Simulation summary

Task: estimate the DFT (r2SCAN) result for Zr3TiN [C2/m] (remark: the crystal is unstable).
Answer: −ΔE for reaction with Mg(s) 0.30 eV per Mg atom

Q: What does DFT (r2SCAN) give for Zn₂Y₂Te [P6̄m2]?
A: The −ΔE for reaction with Mg(s) is 0.08 eV per Mg atom and the first-step mass gain due to Mg uptake is 5.2 %.